PBEsol predicts that MnGa2Al6 [P-62m] (remark: doubtful) has a D(E) averaged from about 0.2 eV below to about 0.2 eV above EF of 0.332 states/eV per atom. r2SCAN gives HfTa₂Ru [Immm] a K0 of 204 GPa. r2SCAN gives Zr₃NiIr₂Al₃ [P-62m] a real part of the relative permittivity at 633 nm of 4.0 and an absorptive part ε2 of the complex permittivity for 633 nm light of 23. r2SCAN predicts that BaNi₅P₃ [Cmcm] has a plasma energy of 2.59 eV, a root mean square (RMS) electron velocity on the Fermi surface of 2.56 ×10⁵ m/s, a λ × ρ0 of 20.7 ×10⁻¹⁶ Ω m², a lowest Drude plasma frequency of 2.02 eV, a largest intraband plasma frequency of 3.19 eV and an electrical resistivity times electron mean free path (ρ·λ) for transport along the best axis of 14.5 ×10⁻¹⁶ Ω m².